## Al₂CN (P4̄m2)
r2SCAN results
volume of the conventional unit cell (Z = 1): 45.04 Å³
volume per atom: 11.26 Å³

## NiCu5 (P2/m)
HISS results
volume of the conventional unit cell (Z = 1): 69.62 Å³
volume per atom: 11.60 Å³

## YbSrSi₄N₇ (P6₃mc)
r2SCAN results
volume of the conventional unit cell: 302.1 Å³
number of formula units Z: 2
volume per atom: 11.62 Å³

## MoW₂Si₆ (C2/m)
MACE-MPA-0 (machine-learned potential) results
volume of the conventional unit cell: 243.4 Å³
number of formula units Z: 2

## ZnHg₂S₃ (Cmc2₁)
r2SCAN+rVV10 results
volume of the conventional unit cell (Z = 4): 558.2 Å³

## Al₆RhIrTa₄ (P3̄m1)
PBEsol results
volume of the conventional unit cell: 181.8 Å³
number of formula units Z: 1

## Al₂Ba₃O₆ (I4/mmm)
rigid-ion Morse (force field) results
volume of the conventional unit cell: 323.0 Å³
number of atoms in the cell: 22

## Zn₃Se₂Te (P6₃mc)
MACE-MPA-0 (machine-learned potential) results
volume of the conventional unit cell: 308.7 Å³
number of atoms in the cell: 12

## WSiGe (Amm2)
PET-OMAD-S (machine-learned potential) results
volume of the conventional unit cell (12 atoms): 172.2 Å³

## CuNaI₂ (R3̄m)
PET-OMAD-S (machine-learned potential) results
volume of the conventional unit cell (hexagonal axes): 320.8 Å³
number of formula units Z: 3

## α-ZnP₂ (P4₃2₁2)
MACE-MPA-0+D3(BJ) (machine-learned potential) results
volume of the conventional unit cell: 463.0 Å³
number of formula units Z: 8
volume per atom: 19.29 Å³

## AuLa₃N₃ (P4/mmm)
BEEF-vdW results
volume of the conventional unit cell: 131.6 Å³
number of formula units Z: 1

## TiAl₂Br₈ (C2/c)
r2SCAN+U+rVV10 results
volume of the conventional unit cell: 1342 Å³
number of atoms in the cell: 44

## CoRh3Ni4Cu6 (Pm)
PET-OMat-S (machine-learned potential) results
volume of the conventional unit cell: 169.4 Å³
number of formula units Z: 1
volume per atom: 12.10 Å³

## Po(SeO3)2 (P-3)
r2SCAN+rVV10 results
volume of the conventional unit cell: 141.3 Å³
number of formula units Z: 1
volume per atom: 15.70 Å³

## SnAu₄Mg (F4̄3m)
PBEsol results
volume of the conventional unit cell (Z = 4): 466.5 Å³

## Sc₂Ca₂Si₂O (I4/mmm)
r2SCAN results
volume of the conventional unit cell (Z = 2): 286.3 Å³
volume per atom: 20.45 Å³

## InAgTi (P6₃/mmc)
r2SCAN results
volume of the conventional unit cell (Z = 2): 111.6 Å³

## BeCd5S6 (P3m1)
r2SCAN results
volume of the conventional unit cell: 284.2 Å³
number of formula units Z: 1

## Al₂Y₃Cd (P4/mmm)
PET-OMat-S (machine-learned potential) results
volume of the conventional unit cell (Z = 1): 146.2 Å³

## wurtzite GaAs (P6₃mc)
PBEsol results
volume of the conventional unit cell: 90.68 Å³
number of formula units Z: 2

## RbGeP (R3m)
r2SCAN+rVV10 results
volume of the conventional unit cell (hexagonal axes, Z = 3): 238.7 Å³

## Mg₂TeSe (P4/mmm)
r2SCAN results
volume of the conventional unit cell: 93.83 Å³
number of formula units Z: 1

## ZrSrO₃ (Imma)
PBE results
volume of the conventional unit cell (Z = 4): 284.2 Å³